Computed values

Compound  Space group  System  Functional  Ir isomer shift relative to Ir metal [mm/s]
TiRhIrIn  I-4m2, tetragonal  Ir-193 Moessbauer spectrometry  r2SCAN meta-GGA  0.06
La4IrPSe2  P2/m, monoclinic  Ir-193 Moessbauer spectrometry  r2SCAN+rVV10  3.74